Calculated properties

| Compound | Space group | Functional | Result |
|---|---|---|---|
| VPt3Zn2 | #123 | rev-vdW-DF2 | cell volume V 86.33 Å³; number of atoms in the cell 6 |
| Cu2Sb2O2SSe | #99 | r²SCAN | cell volume V 126.2 Å³; number of atoms in the cell 8 |
| MgCu2-type LuAl2 | - | GGA-PBEsol | cell volume V (24 atoms) 452.9 Å³ |
| Cd2HgZnSe4 | #25 | r²SCAN | cell volume V 218.7 Å³; number of atoms in the cell 8 |
| TaTi3Se6Te2 | #187 | rev-vdW-DF2 | cell volume V 276.7 Å³; number of formula units Z 1 |
| CaMg2PAs | P3m1 | r²SCAN | cell volume V 112.0 Å³; number of atoms in the cell 5 |
| Cd4LaY | #216 | WC | cell volume V (Z = 4) 574.5 Å³ |
| ZrNbCN | #51 | OFR2 | cell volume V 92.45 Å³; number of formula units Z 2; volume per atom 11.56 Å³ |